Calculated properties

Au6 Si1 Sn2 Sr3 [P-3m1] was studied in r2SCAN meta-GGA, where its unit cell volume (12 atoms) equals 308.6 Å³.
Cd2 S1 Se1 [P3m1] was studied in PW91, where its unit cell volume equals 110.5 Å³, its number of formula units Z equals 1 and its volume per atom equals 27.63 Å³.
La3Ru [Cmcm] was studied in r2SCAN meta-GGA, where its unit cell volume equals 506.1 Å³ and its number of formula units Z equals 4.
Au1 Ta5 [Cmmm] was studied in r2SCAN meta-GGA, where its unit cell volume equals 213.2 Å³ and its number of atoms in the cell equals 12.
Zr3Ta3Ir2 [Pmm2] was studied in HSE06 hybrid DFT, where its unit cell volume (Z = 1) equals 144.7 Å³.
Th2GeC [R-3m] was studied in r²SCAN+rVV10, where its unit cell volume (hexagonal axes) equals 278.6 Å³, its number of atoms in the cell equals 12 and its volume per atom equals 23.22 Å³.
Within AM05, AlGa7As4Sb4 [Pm] is found to have a unit cell volume of 419.8 Å³ and a number of formula units Z of 1.
Within DFT (PBEsol), PtS [P42/mmc] is found to have a unit cell volume of 73.20 Å³ and a number of formula units Z of 2.